Computed values

formula, space group, theory, mass-specific isochoric heat capacity at 298 K [J/(g K)]
Ruddlesden–Popper KLaTiO4, -, DFT (r2SCAN), 0.489
tetragonal MgHgSe2, P-4m2, r²SCAN+rVV10, 0.246